Calculated properties

crystal	symmetry	functional	result
tetragonal Sm2BiO2	#139	r²SCAN	Bader volume averaged over Sm sites 17.6 Å³; Bader volume averaged over Bi sites 45.5 Å³; Bader volume averaged over O sites 13.3 Å³
orthorhombic MoNi2Rh	#25	r²SCAN	Bader volume averaged over Mo sites 12.8 Å³; Bader volume averaged over Ni sites 11.3 Å³; Bader volume averaged over Rh sites 14.7 Å³
Sc4Co7Si6	Im-3m	r²SCAN	Bader volume averaged over Sc sites 9.7 Å³; Bader volume averaged over Co sites 13.4 Å³; Bader volume averaged over Si sites 15.3 Å³
trigonal RbMo(SO4)2	#147	r2SCAN+U	Bader volume averaged over Rb sites 26.6 Å³; Bader volume averaged over Mo sites 12.6 Å³; Bader volume averaged over S sites 3.5 Å³; Bader volume averaged over O sites 15.8 Å³
hexagonal MgCu2Ga	#194	r²SCAN	Bader volume averaged over Mg sites 5.9 Å³; Bader volume averaged over Cu sites 17.6 Å³; Bader volume averaged over Ga sites 17.6 Å³
monoclinic Y4Mg3Cu2	#12	r²SCAN	Bader volume averaged over Y sites 22.9 Å³; Bader volume averaged over Mg sites 17.3 Å³; Bader volume averaged over Cu sites 38.0 Å³
monoclinic PbMo3(BO3)4	#5	r2SCAN+U	Bader volume averaged over Pb sites 20.0 Å³; Bader volume averaged over Mo sites 12.0 Å³; Bader volume averaged over B sites 1.5 Å³; Bader volume averaged over O sites 13.5 Å³
monoclinic Y6GeSb2Se3	#12	r2SCAN+rVV10	Bader volume averaged over Y sites 16.4 Å³; Bader volume averaged over Ge sites 35.1 Å³; Bader volume averaged over Sb sites 39.5 Å³; Bader volume averaged over Se sites 33.4 Å³
Ba3InAs3	Pnma	r2SCAN+rVV10	Bader volume averaged over Ba sites 29.4 Å³; Bader volume averaged over In sites 23.8 Å³; Bader volume averaged over As sites 40.3 Å³
monoclinic La2CeYN4	#10	r²SCAN	Bader volume averaged over La sites 19.8 Å³; Bader volume averaged over Ce sites 17.3 Å³; Bader volume averaged over Y sites 13.7 Å³; Bader volume averaged over N sites 15.9 Å³
CuAu8Ge2	C2/m	r²SCAN	Bader volume averaged over Cu sites 11.7 Å³; Bader volume averaged over Au sites 18.9 Å³; Bader volume averaged over Ge sites 14.7 Å³
tetragonal ScCu5Zn2	#123	r²SCAN	Bader volume averaged over Sc sites 10.3 Å³; Bader volume averaged over Cu sites 13.7 Å³; Bader volume averaged over Zn sites 13.6 Å³